Formula, Symmetry, Case, Method, Result
NV2Zr, P4/nmm, -, r²SCAN, density of states within about 0.2 eV of the Fermi level 0.809 states/eV per atom
Bi3Sc4Se, Cmmm, -, mBEEF, density of states within about 0.2 eV of the Fermi level 0.358 states/eV per atom
MoRh6Ga, P4/mmm, +2.4% uniaxial strain along [100], LDA (VWN), density of states within about 0.2 eV of the Fermi level 0.713 states/eV per atom
MnTe4Ti, P-3m1, shear strain of +2.25% between the [11-20] and [0001] directions, LDA, density of states within about 0.2 eV of the Fermi level 0.625 states/eV per atom; spin polarisation near the Fermi level -32.51 %; largest spin moment on one atom 2.344 μB; energy relative to the unstrained cell 0.970 meV/atom; shear stress 0.573 GPa
CNTaTi(11-20) slab, R3m, 4.6 Å thick film, PBEsol, density of states within about 0.2 eV of the Fermi level 0.473 states/eV per atom
HfCo2Ag, P4/mmm, on the lattice of HfCo2Cu, r²SCAN, density of states within about 0.2 eV of the Fermi level 0.352 states/eV per atom; mean Fermi velocity 3.435 10⁵ m/s; spin polarisation near the Fermi level -86.38 %; largest spin moment on one atom 0.699 μB
Ga2Pd5Sr, Immm, under biaxial strain of -1.2% in the (100) plane, SOGGA11, density of states within about 0.2 eV of the Fermi level 0.289 states/eV per atom
GeZr2, I4/mcm, -, PBEsol, density of states within about 0.2 eV of the Fermi level 0.502 states/eV per atom; shear modulus (Hill average) 90.03 GPa; Young's modulus (Hill average) 219.3 GPa; elastic constant C11 230.4 GPa; elastic constant C12 73.12 GPa; elastic constant C13 79.27 GPa